Computed values

r2SCAN+rVV10 run on SrZnAsI [R-3m] finished: EFG Vzz (Sr) = -1.38 ×10²¹ V/m², asymmetry parameter of the electric field gradient at Sr = 0.00, abs(CQ) for Sr = 10.2 MHz, Sr NQR frequency ν_NQR (highest line) = 1.69 MHz, EFG Vzz (Zn) = -0.72 ×10²¹ V/m², asymmetry parameter of the electric field gradient at Zn = 0.00
r2SCAN shifted to the HSE06 gap run on TlPr(SO₄)₂ [R-3] (remark: 4f levels left out) finished: photon energy at which the direct absorption coefficient reaches 1 μm⁻¹ = 6.74 eV, computed excess of the optical onset over the energy gap = 0.18 eV, photon energy at which the direct absorption coefficient reaches 10 μm⁻¹ = 6.94 eV, coefficient of direct absorption for 589 nm light = 0.00 per μm, ideal PCE at 0.5 μm absorber thickness (direct transitions only) = 0.0 %